DFT results

Compound, Space group, Method, "Square-wire resistivity ρ (w = 8 nm, T = 300 K, SOC included) [μΩ·cm]"
Hf₃Ti₂SnB₈, #187, DFT-PBEsol, 26.0